Computed values

PtSi (space group P4/nmm) was studied in r2SCAN meta-GGA, where its volume of the conventional unit cell equals 58.08 Å³ and its number of formula units Z equals 2.

Within DFT (PBE), TiLa3As5 (space group P63/mcm) is found to have a cell volume (18 atoms) of 419.9 Å³.

Co2AgAl4 (space group R-3m) was studied in MACE-MPA-0 (machine-learned potential), where its conventional cell volume (hexagonal axes) equals 294.5 Å³, its number of atoms in the cell equals 21 and its volume per atom equals 14.02 Å³.

Within optB88-vdW, Bi2In2AuAg (space group F222) is found to have a unit-cell volume (24 atoms) of 616.9 Å³.

benitoite-type TiBaSi3O9 was studied in rVV10, where its cell volume V equals 384.2 Å³ and its number of formula units Z equals 2.

Within PET-OMat-S (machine-learned potential), AlGa3N4 (space group P3m1) is found to have a unit cell volume of 183.5 Å³, a number of formula units Z of 2 and a volume per atom of 11.47 Å³.

Within DFT-LDA, SnGeS4 (space group P-42c) is found to have a conventional cell volume of 280.1 Å³ and a number of formula units Z of 2.

Within r2SCAN meta-GGA, GaLi2GeS4 (space group Pmn21) is found to have a unit cell volume (16 atoms) of 331.2 Å³ and a volume per atom of 20.70 Å³.

B2As (space group C2/m) was studied in r²SCAN+rVV10, where its conventional cell volume equals 459.0 Å³ and its number of formula units Z equals 12.

ordered Cd0.5Zn0.5Se0.25Te0.75 (space group R3m) was studied in PET-OMAD-S (machine-learned potential), where its unit cell volume (hexagonal axes, 24 atoms) equals 709.3 Å³.

Within HSE06 hybrid DFT, ZnK2RbCsP2 (space group R3m) is found to have a unit cell volume (hexagonal axes, Z = 3) of 803.3 Å³.

TiCs2Te3 (space group Cmcm) was studied in r²SCAN+rVV10, where its cell volume V equals 999.1 Å³, its number of formula units Z equals 4 and its volume per atom equals 41.63 Å³.

CuF (space group I4/mmm) was studied in rVV10, where its volume of the conventional unit cell equals 97.81 Å³ and its number of atoms in the cell equals 8.

Within SevenNet-0 (machine-learned potential), MoSrF6 (space group I4/m) is found to have a cell volume of 342.0 Å³, a number of formula units Z of 2 and a volume per atom of 21.37 Å³.

HInO2 (space group Pmn21) was studied in DFT (PBEsol), where its unit-cell volume equals 78.78 Å³ and its number of atoms in the cell equals 8.

WGeSi (space group I4mm) was studied in PET-OMat-S (machine-learned potential), where its volume of the conventional unit cell equals 87.20 Å³ and its number of formula units Z equals 2.

Within DFT (PBEsol), NbSbS (space group Immm) is found to have a volume of the conventional unit cell of 235.7 Å³ and a number of atoms in the cell of 12.

Hg2Cd2SSe3 (space group Pm) was studied in Stillinger-Weber (force field), where its cell volume V equals 217.1 Å³, its number of formula units Z equals 1 and its volume per atom equals 27.14 Å³.

Within r2SCAN meta-GGA, NiYKO3 (space group Imm2) is found to have a conventional cell volume (Z = 2) of 154.9 Å³.

SrNa4P2 (space group R-3m) was studied in r2SCAN meta-GGA, where its cell volume (hexagonal axes, 21 atoms) equals 499.9 Å³.

Ba4Mo3O15Se (space group P1) was studied in r2SCAN meta-GGA, where its unit cell volume (Z = 1) equals 398.8 Å³.

Within DFT (PBEsol), OsHf5Ge3 (space group P63/mcm) is found to have a volume of the conventional unit cell (Z = 2) of 328.5 Å³ and a volume per atom of 18.25 Å³.

Within r²SCAN+D3(BJ), Hf2ZrTiS4Se4 (space group C2/m) is found to have a volume of the conventional unit cell (24 atoms) of 555.4 Å³.

Sr3BaO8 (space group Immm) was studied in r2SCAN meta-GGA, where its unit cell volume equals 351.5 Å³ and its number of formula units Z equals 2.

Within vdW-DF-cx, BiAsO4 (space group I41/amd) is found to have a unit-cell volume of 343.0 Å³ and a number of atoms in the cell of 24.

Within r2SCAN meta-GGA, InZnNiTi (space group F-43m) is found to have a cell volume of 240.3 Å³ and a number of atoms in the cell of 16.

CuPt-ordered GaP0.5As0.5 was studied in DFT (PBEsol), where its unit cell volume (hexagonal axes, 12 atoms) equals 256.1 Å³.

Within DFT (PBEsol), Zr4GeC2S (space group P-6m2) is found to have a conventional cell volume of 124.7 Å³, a number of formula units Z of 1 and a volume per atom of 15.59 Å³.

AuAg2Br3 (space group P-3m1) was studied in PET-OMat-S (machine-learned potential), where its unit cell volume equals 148.4 Å³ and its number of atoms in the cell equals 6.

Ge3Si2C3 (space group P3m1) was studied in PET-OMat-S (machine-learned potential), where its volume of the unit cell (Z = 1) equals 110.4 Å³.

Within r2SCAN meta-GGA, Rh3NiLa2 (space group R-3m) is found to have a unit cell volume (hexagonal axes, Z = 3) of 324.4 Å³.

Within PET-OMat-S (machine-learned potential), CsY2CAs (space group P4mm) is found to have a unit cell volume (Z = 1) of 174.3 Å³ and a volume per atom of 34.86 Å³.